Calculated properties

Crystal, Symmetry, Method, Result
Ba4Ti3O10, No. 139, DFT (r2SCAN), ab-plane effective electron mass 0.48 m_0
Pb4MgTi2WO12, No. 139, DFT (r2SCAN), ab-plane effective electron mass 0.53 m_0
BaSnP2Se8, No. 147, r2SCAN+rVV10, ab-plane effective electron mass 0.16 m_0; electron m* (∥ c) 0.21 m_0
Ba3Ce2O5Cl2, No. 139, r2SCAN+U, ab-plane effective electron mass 0.62 m_0; electron m* (∥ c) 12 m_0
Dy2OS2, No. 62, DFT (r2SCAN), electron effective mass along [010] 0.27 m_0; electron m* (∥ c) 0.76 m_0; electron effective mass along the a axis 1.3 m_0
KBiF6, P42/mcm, DFT (r2SCAN), ab-plane effective electron mass 1.4 m_0; electron m* (∥ c) 1.7 m_0
Na3Sm2TbTe6, No. 12, r2SCAN+rVV10, electron effective mass along [010] 0.39 m_0; electron effective mass along the a axis 0.39 m_0; effective electron mass along c* 0.59 m_0
BaAgAuSnSe4, C2, r2SCAN+rVV10, effective mass mn* for electrons 12° away from the c axis 0.25 m_0; effective mass of electrons at an angle of 12° to the normal of the (100) plane 0.39 m_0; electron effective mass along [010] 0.57 m_0
Sr2ZnMoO6, No. 87, DFT (r2SCAN), ab-plane effective electron mass 2.5 m_0; electron m* (∥ c) 1.4 m_0
SrMn2(PO4)2, No. 2, r2SCAN+U, effective electron mass at 17° to the [101] direction 0.54 m_0; effective electron mass at 19° to the [01−1] direction 0.56 m_0; effective electron mass at 24° to the [1−10] direction 0.57 m_0
Na2BeSiSe4, No. 82, DFT (r2SCAN), ab-plane effective electron mass 0.58 m_0; electron m* (∥ c) 0.49 m_0
PbOsCl6, No. 15, r2SCAN+rVV10, electron effective mass along [010] 9.3 m_0; effective mass mn* for electrons 13° away from the c axis 20 m_0; effective mass of electrons at an angle of 13° to the normal of the (100) plane 37 m_0